{"formula": "In₀.₆₂₅Al₀.₃₇₅As₀.₆₂₅Sb₀.₃₇₅/InAsP (25% P) heterojunction, pseudomorphic on GaSb(001)", "xc": "HSE06 with spin–orbit coupling", "electron barrier from In₀.₆₂₅Al₀.₃₇₅As₀.₆₂₅Sb₀.₃₇₅ into InAs₀.₇₅P₀.₂₅ [eV]": -0.512, "hole barrier from In₀.₆₂₅Al₀.₃₇₅As₀.₆₂₅Sb₀.₃₇₅ into InAs₀.₇₅P₀.₂₅ [eV]": 0.172, "calculated band gap Eg of In₀.₆₂₅Al₀.₃₇₅As₀.₆₂₅Sb₀.₃₇₅ [eV]": 0.775, "calculated band gap Eg of InAs₀.₇₅P₀.₂₅ [eV]": 0.435}